BaLaZn2Ga2 (P-3m1) by HSE03 => lowest optical phonon at the zone centre (negative if imaginary) 49.36 cm⁻¹